DFT results

Sr₃SbP (#62) was studied in r²SCAN+rVV10, where its formation energy equals -1.3 eV per atom.